Calculated properties

We ran rev-vdW-DF2 on BiCd4P2Rb [R-3m, #166] and found that its cell volume V (hexagonal axes, Z = 3) is 696.0 Å³ and its volume per atom is 29.00 Å³.
We ran GGA-PBEsol on HfMoSi4 [F222, #22] and found that its unit cell volume is 348.0 Å³ and its number of formula units Z is 4.
We ran r²SCAN+rVV10 on Ba4PN [P2/m] and found that its unit cell volume is 252.2 Å³, its number of atoms in the cell is 6 and its volume per atom is 42.03 Å³.
We ran GGA-PBEsol on Ag4AlCo2Cu [P4mm, #99] and found that its unit cell volume is 112.9 Å³ and its number of formula units Z is 1.